First-principles data

cubic double perovskite Sr2GaSbO6, free holes; r2SCAN + spin-orbit coupling; thermopower S with 1e+18 carriers/cm³ at 600 K: 796 uV/K; thermopower S with 1e+19 carriers/cm³ at 600 K: 598 uV/K; thermopower S with 1e+20 carriers/cm³ at 600 K: 400 uV/K; thermopower S with 1e+21 carriers/cm³ at 600 K: 207 uV/K
ZrAl3-type MnPd3; DFT-r2SCAN; (ρλ)_max (worst transport axis): 28.9 ×10⁻¹⁶ Ω m²
Ca2ZnPN [P21/m], electrons; HSE06 + spin-orbit coupling; thermopower S with 1e+18 carriers/cm³ at 900 K: -750 uV/K; thermopower S with 1e+19 carriers/cm³ at 900 K: -552 uV/K; thermopower S with 1e+20 carriers/cm³ at 900 K: -355 uV/K; thermopower S with 1e+21 carriers/cm³ at 900 K: -165 uV/K
BaMn(PO4)ClF [P21/c]; r2SCAN+U; E_above_hull: 0.0 meV/atom; crystallographic density Dx: 4.24 g cm⁻³
YAgO (yttrium silver oxide) [Cmce]; DFT-r2SCAN; reflectance at a wavelength of 450 nm: 34 %; reflectance at a wavelength of 550 nm: 44 %; reflectance at a wavelength of 633 nm: 48 %; reflectance at a wavelength of 650 nm: 49 %
TaCrP (tantalum chromium phosphide) [Pnma], (001) slab, Ta-terminated, with P beneath; DFT-r2SCAN; outward displacement of the outermost Ta atoms relative to the slab centre: -0.18 Å
hexacelsian (BaAl2Si2O8) [P-3], conduction-band electrons; HSE06 + spin-orbit coupling; thermopower S with 1e+18 carriers/cm³ at 600 K: -491 uV/K; thermopower S with 1e+19 carriers/cm³ at 600 K: -295 uV/K; thermopower S with 1e+20 carriers/cm³ at 600 K: -122 uV/K
Ba4ZnTiTa2O12 [I4_1/amd]; DFT-r2SCAN; ⟨q_Bader⟩(Ba): 1.59 e; ⟨q_Bader⟩(Zn): 1.38 e; ⟨q_Bader⟩(Ti): 2.35 e; ⟨q_Bader⟩(Ta): 2.94 e; ⟨q_Bader⟩(O): -1.33 e